Calculated properties

According to r2SCAN meta-GGA, Ti5Fe4Zn (P4/mmm) has a ΔHf of -0.22 eV per atom. At the r2SCAN+rVV10 level, TeSeO4 (Pmc21) shows a ΔHf of -0.93 eV per atom. At the r2SCAN+rVV10 level, TlCuSbTe3 (P21/m) shows a ΔHf of -0.16 eV per atom. At the r2SCAN meta-GGA level, BaScSi (P4/nmm) shows a ΔHf of -0.57 eV per atom.